When Ba$_{4}$CoTi$_{2}$O$_{10}$ (Cmce, orthorhombic) is calculated with r2SCAN+U, the Ba 5p electron count per atom (filled states) is 5.9, the VBM-referenced center of mass of the occupied Ba 5p partial DOS is -10.61 eV, the Co 3d electron count per atom (filled states) is 6.9, the VBM-referenced center of mass of the occupied Co 3d partial DOS is -3.27 eV, the Ti 3d electron count per atom (filled states) is 2.0 and the VBM-referenced center of mass of the occupied Ti 3d partial DOS is -2.81 eV. When Ag$_{3}$TeSe (R32, rhombohedral) is calculated with r2SCAN, the Ag 4d electron count per atom (filled states) is 9.8, the centre of gravity of the occupied Ag 4d states with respect to the Fermi energy is -4.15 eV, the Te 5s electron count per atom (filled states) is 1.9, the centre of gravity of the occupied Te 5s states with respect to the Fermi energy is -11.40 eV, the Te 5p electron count per atom (filled states) is 4.5 and the centre of gravity of the occupied Te 5p states with respect to the Fermi energy is -2.85 eV. When Li4CePu3S8 (R-3m) is calculated with r2SCAN, the S 3p electron count per atom (filled states) is 4.7 and the VBM-referenced center of mass of the occupied S 3p partial DOS is -3.36 eV. We ran r2SCAN+rVV10 on ordered LiI$_{0.75}$Br$_{0.25}$ (Pmn2$_{1}$, orthorhombic) and found that its I 5p electron count per atom (filled states) is 5.7, its VBM-referenced center of mass of the occupied I 5p partial DOS is -0.86 eV, its Br 4p electron count per atom (filled states) is 5.7 and its VBM-referenced center of mass of the occupied Br 4p partial DOS is -1.83 eV. We ran r2SCAN on Ba8PtAs2 (C2/m) and found that its As 4p electron count per atom (filled states) is 5.0 and its centre of gravity of the occupied As 4p states with respect to the Fermi energy is -2.09 eV. When Cs$_{3}$PrPm$_{2}$S$_{6}$ (C2/m, monoclinic) is calculated with r2SCAN+rVV10, the Cs 5p electron count per atom (filled states) is 6.0, the VBM-referenced center of mass of the occupied Cs 5p partial DOS is -7.78 eV, the Pr 5d electron count per atom (filled states) is 1.8, the Pm 5d electron count per atom (filled states) is 1.8, the S 3p electron count per atom (filled states) is 4.9 and the VBM-referenced center of mass of the occupied S 3p partial DOS is -1.19 eV. We ran r2SCAN on ZrGe2 (Fddd) and found that its Zr 4d electron count per atom (filled states) is 3.2, its centre of gravity of the occupied Zr 4d states with respect to the Fermi energy is -2.13 eV, its Ge 4s electron count per atom (filled states) is 1.4, its centre of gravity of the occupied Ge 4s states with respect to the Fermi energy is -8.29 eV, its Ge 4p electron count per atom (filled states) is 2.7 and its centre of gravity of the occupied Ge 4p states with respect to the Fermi energy is -3.09 eV. When CuMg$_{30}$AlO$_{32}$ (P4/mmm, tetragonal) is calculated with r2SCAN, the Cu 3d electron count per atom (filled states) is 9.9, the VBM-referenced center of mass of the occupied Cu 3d partial DOS is -0.91 eV, the Al 3p electron count per atom (filled states) is 0.7, the VBM-referenced center of mass of the occupied Al 3p partial DOS is -7.17 eV, the O 2p electron count per atom (filled states) is 5.5 and the VBM-referenced center of mass of the occupied O 2p partial DOS is -5.38 eV. When YRh4ZnGa2 (P4/mmm) is calculated with r2SCAN, the Ga 4s electron count per atom (filled states) is 1.1, the centre of gravity of the occupied Ga 4s states with respect to the Fermi energy is -7.19 eV, the Ga 4p electron count per atom (filled states) is 2.2 and the centre of gravity of the occupied Ga 4p states with respect to the Fermi energy is -3.55 eV. When Y$_{6}$SnGe$_{2}$Te$_{3}$ (C2/m, monoclinic) is calculated with r2SCAN+rVV10, the Ge 4s electron count per atom (filled states) is 1.4, the centre of gravity of the occupied Ge 4s states with respect to the Fermi energy is -7.87 eV, the Ge 4p electron count per atom (filled states) is 3.3, the centre of gravity of the occupied Ge 4p states with respect to the Fermi energy is -1.43 eV, the Te 5s electron count per atom (filled states) is 1.7 and the centre of gravity of the occupied Te 5s states with respect to the Fermi energy is -11.86 eV. We ran r2SCAN on ReOs$_{3}$ (P6$_{3}$/mmc, hexagonal) and found that its Re 5d electron count per atom (filled states) is 5.8, its centre of gravity of the occupied Re 5d states with respect to the Fermi energy is -3.60 eV, its Os 5d electron count per atom (filled states) is 6.9 and its centre of gravity of the occupied Os 5d states with respect to the Fermi energy is -3.67 eV. When C12H9Cl3INO (P-1) is calculated with r2SCAN+rVV10, the C 2p electron count per atom (filled states) is 2.7, the VBM-referenced center of mass of the occupied C 2p partial DOS is -5.17 eV, the H 1s electron count per atom (filled states) is 0.6, the VBM-referenced center of mass of the occupied H 1s partial DOS is -6.51 eV, the O 2p electron count per atom (filled states) is 4.7 and the VBM-referenced center of mass of the occupied O 2p partial DOS is -5.16 eV.